| Compound | Symmetry | System | Theory | Remark | Result |
|---|---|---|---|---|---|
| ZnInGaO4 (indium gallium zinc oxide) | Cmcm, no. 63 | In-on-Zn antisite (In_Zn) | r²SCAN with HSE06 band edges | further charges may be stable | (+1/0) thermodynamic transition level above the valence band edge 2.72 eV; (+1/0) thermodynamic transition level below the conduction band edge 0.02 eV |
| CoNiPt2 | P4/mmm, no. 123 | - | r²SCAN | - | average atomic basin volume of cobalt from Bader analysis 9.8 Å^3; average atomic basin volume of nickel from Bader analysis 10.1 Å^3; average atomic basin volume of platinum from Bader analysis 16.7 Å^3 |
| Ca2Ir4InGe3 | C222, no. 21 | Ni at the Ir position (Ni_Ir) (site 1 of 3), site fraction 1/12 | HSE | - | DOS near EF (about ±0.4 eV) 0.351 states/eV per atom |
| monazite-type calcium sulfate | - | - | r²SCAN | - | density of states effective mass for electrons 0.52 m_0; NC (300 K) 9.4e+18 per cm³; E_CB2 − E_CB1 0.48 eV; hole effective mass mp* 6.4 m_0; valence-band density-of-states effective mass 8.0 m_0; NV (300 K) 5.7e+20 per cm³ |